First-principles data

| Compound | Symmetry | Method | Electric field gradient V_zz at Ba [×10²¹ V/m²] | Asymmetry parameter of the electric field gradient at Ba | Magnitude of the Ba quadrupole coupling constant [MHz] | Highest-frequency Ba NQR line [MHz] | Electric field gradient V_zz at Ga [×10²¹ V/m²] | Asymmetry parameter of the electric field gradient at Ga |
|---|---|---|---|---|---|---|---|---|
| GaIr₂BaGe | I4mm | r²SCAN | -18.0 | 0.00 | 102 | 51.2 | 6.03 | 0.00 |